First-principles data

| formula | symmetry | functional | unit cell volume [Å³] | number of formula units Z |
|---|---|---|---|---|
| Y6B7F6 | C2/m, monoclinic | r²SCAN+rVV10 | 504.3 | 2 |